Calculated properties

Q: What does HSE06 give for the (100) facet of cubic lanthanum scandium fluoride LaScF$_6$ (space group Fm$\bar{3}$m, No. 225) (outermost layer F, subsurface LaScF$_4$, from the bulk band edges)?
A: The surface ionisation energy is 12.15 eV.

Q: What does HSE06 give for the (001) surface of Sr2Cu2CoO2Se2 (space group I4/mmm) (ending in half a plane of Cu over Se, from the bulk band edges)?
A: The surface ionisation energy is 5.57 eV.